{"formula": "orthorhombic Cu3NiCo3", "sg": "No. 44", "xc": "EAM (force field)", "cell volume V (14 atoms) [Å³]": 159.8}